First-principles data

compound; space group; theory; density of states at the Fermi level with spin-orbit coupling [per eV per atom]
CoZnSn; P2₁/m; r2SCAN meta-GGA; 0.40